DFT results

Ag4 Au5 (space group No. 139) | DFT-r2SCAN | Vzz(Ag): -0.51 ×10²¹ V/m²
Mn1 Pd1 Pt2 (space group No. 123) | DFT-r2SCAN | Vzz(Mn): -0.62 ×10²¹ V/m² | ηQ(Mn): 0.00 | Mn quadrupolar coupling magnitude: 4.91 MHz | highest nuclear quadrupole resonance frequency of manganese: 1.47 MHz | ηQ(Pd): 0.00
Br1 Cl2 Tl3 (space group No. 71) | r²SCAN+rVV10 | Vzz(Br): 0.93 ×10²¹ V/m² | ηQ(Br): 0.51 | Br quadrupolar coupling magnitude: 6.94 MHz | highest nuclear quadrupole resonance frequency of bromine: 3.62 MHz | Vzz(Cl): -0.21 ×10²¹ V/m² | ηQ(Cl): 0.65
Cu1 Ge2 Ni3 Sr2 (space group No. 156) | DFT-r2SCAN | Vzz(Cu): 7.04 ×10²¹ V/m² | ηQ(Cu): 0.00 | Cu quadrupolar coupling magnitude: 37.5 MHz | highest nuclear quadrupole resonance frequency of copper: 18.7 MHz
Sc1 Zr1 (space group No. 62) | DFT-r2SCAN | Vzz(Sc): 1.67 ×10²¹ V/m² | ηQ(Sc): 0.65 | Sc quadrupolar coupling magnitude: 8.88 MHz | highest nuclear quadrupole resonance frequency of scandium: 1.82 MHz | Vzz(Zr): 5.48 ×10²¹ V/m² | ηQ(Zr): 0.86
Hf1 In1 Ti1 Zr1 (space group No. 129) | DFT-r2SCAN | Vzz(Hf): 3.24 ×10²¹ V/m² | ηQ(Hf): 0.07 | Hf quadrupolar coupling magnitude: 264 MHz | highest nuclear quadrupole resonance frequency of hafnium: 56.6 MHz | Vzz(Zr): -8.48 ×10²¹ V/m² | ηQ(Zr): 0.01
Ag3 Cs1 Nd2 Te5 (space group No. 63) | r²SCAN+rVV10 | Vzz(Cs): 3.67 ×10²¹ V/m² | ηQ(Cs): 0.76 | Cs quadrupolar coupling magnitude: 0.304 MHz | highest nuclear quadrupole resonance frequency of cesium: 0.061 MHz
Cu2 Sc7 Se2 (space group No. 44) | DFT-r2SCAN | Vzz(Cu): 3.26 ×10²¹ V/m² | ηQ(Cu): 0.91 | Cu quadrupolar coupling magnitude: 17.4 MHz | highest nuclear quadrupole resonance frequency of copper: 9.82 MHz